Calculated properties

* tetragonal ZrTi2TaGe2 in P4mm: PBEsol unit cell volume 99.98 Å³, number of atoms in the cell 6
* orthorhombic VNbC2 in Pmm2: optB86b-vdW volume of the unit cell 41.95 Å³, number of atoms in the cell 4
* cubic TaMnCu6 in Fm-3m: r2SCAN unit cell volume (32 atoms) 418.2 Å³
* CsGeBr3 in Pmc21: r²SCAN+rVV10 unit cell volume 346.1 Å³, number of atoms in the cell 10
* trigonal BaCaMo2O8 in P-3m1: HSE06 unit cell volume 227.9 Å³, number of formula units Z 1, volume per atom 18.99 Å³
* ZrSc7Sn4 in I-42m: SOGGA unit-cell volume (24 atoms) 548.9 Å³
* monoclinic AgBi2S3Br in P21/m: r²SCAN+rVV10 cell volume 354.5 Å³, number of formula units Z 2, volume per atom 25.32 Å³
* cubic MgZnSc4O8 in F-43m: MACE-MPA-0 (machine-learned potential) unit cell volume 686.0 Å³, number of formula units Z 4, volume per atom 12.25 Å³
* orthorhombic Fe2Co3Pt in Cmmm: SevenNet-0 (machine-learned potential) unit-cell volume (Z = 2) 142.1 Å³
* trigonal Fe8CoNi in P3m1: r2SCAN unit cell volume 118.4 Å³, number of formula units Z 1, volume per atom 11.84 Å³
* tetragonal Fr2KScBr2Cl4 in I4/mmm: AM05 unit cell volume (Z = 2) 711.8 Å³, volume per atom 35.59 Å³
* rhombohedral LuMg3N3 in R-3: r2SCAN volume of the unit cell (hexagonal axes, 42 atoms) 541.4 Å³
* rhombohedral CaAl2S4 (calcium thioaluminate) in R-3m: vdW-DF3-opt2 unit cell volume (hexagonal axes) 466.2 Å³, number of formula units Z 3, volume per atom 22.20 Å³
* tetragonal Cr3MnAl2 in P4mm: r2SCAN unit cell volume (Z = 1) 81.90 Å³
* cubic ThLa in Pm-3m: PBEsol+U conventional cell volume 63.87 Å³, number of atoms in the cell 2
* monoclinic Zr2WTiSi4 in Pm: r2SCAN volume of the conventional unit cell (8 atoms) 127.3 Å³, volume per atom 15.92 Å³
* La3Li3Bi4 in I-43d: PBEsol unit-cell volume (40 atoms) 1026 Å³
* Ni2Cu5Zn4 in Immm: r2SCAN volume of the conventional unit cell (Z = 2) 260.5 Å³
* cubic perovskite lead metastannate: PBE unit cell volume (Z = 1) 69.94 Å³, volume per atom 13.99 Å³
* hexagonal SrHOI in P63mc: HSE06 unit-cell volume (Z = 2) 183.4 Å³, volume per atom 22.92 Å³
* orthorhombic ordered Sn0.5Si0.5C3 in Amm2: PET-OMAD-S (machine-learned potential) volume of the unit cell 285.7 Å³, number of atoms in the cell 16
* K2PdF6 in Fm-3m: PBEsol unit cell volume 560.1 Å³, number of formula units Z 4, volume per atom 15.56 Å³
* LiTlCrO4 in P63: r2SCAN volume of the unit cell (Z = 2) 224.1 Å³, volume per atom 16.01 Å³
* rhombohedral Sr2BiSbO6 in R-3: vdW-DF3-opt2 volume of the conventional unit cell (hexagonal axes) 449.1 Å³, number of formula units Z 3
* D022 VPt3 in I4/mmm: MACE-MPA-0 (machine-learned potential) unit-cell volume (8 atoms) 119.7 Å³
* rhombohedral ordered Na0.2Li0.8 in R-3m: PBE cell volume (hexagonal axes, 15 atoms) 353.6 Å³
* Li4CuCl5 in C2/c: r²SCAN+rVV10 cell volume 660.0 Å³, number of atoms in the cell 40
* orthorhombic CuCo2Ge2 in Pmma: PBE unit cell volume 129.7 Å³, number of atoms in the cell 10
* monoclinic Nb4SeTe7 in Pm: PBE+D3(BJ) unit cell volume 298.2 Å³, number of formula units Z 1
* trigonal Ag5CuSn6 in P-3m1: PET-OMat-S (machine-learned potential) unit cell volume (12 atoms) 281.0 Å³
* tetragonal Mg2Cd3O5 in I-4m2: SevenNet-0 (machine-learned potential) unit cell volume 299.6 Å³, number of formula units Z 2
* rhombohedral In5PAs2Sb2 in R3m: PBE unit-cell volume (hexagonal axes, 30 atoms) 949.3 Å³